Simulation summary

At the r²SCAN level, a (100)-oriented surface of α-thorium disilicide shows a r2SCAN E<sub>ads</sub>(CH<sub>4</sub>, molecular) of -0.15 eV.
At the r²SCAN level, a (100)-oriented surface of Sc<sub>3</sub>SnB (space group Pm-3m, cubic) shows a r2SCAN E<sub>ads</sub>(CH<sub>4</sub>, molecular) of -0.07 eV.